First-principles data

| crystal | functional | result |
|---|---|---|
| Pnma PtSi(011) on R-3 CaPtF6(01-12) | r2SCAN+rVV10 | closest atomic contact across the interface 1.58 angstrom; interface dipole Δ -1.27 eV |
| cubic MgAl2O4(100) on tetragonal Ba2ZrO4(001) | r2SCAN+rVV10 | closest atomic contact across the interface 1.79 angstrom |
| β-Mo2N(001) on β-BeO2H2(011) | r2SCAN+rVV10 | closest atomic contact across the interface 1.88 angstrom; interface dipole Δ 1.03 eV |
| AuCu3-type TmIn3(100) on cubic BaS(100), coincidence cell 2 | r2SCAN+rVV10 | closest atomic contact across the interface 2.77 angstrom; interface dipole Δ 1.57 eV |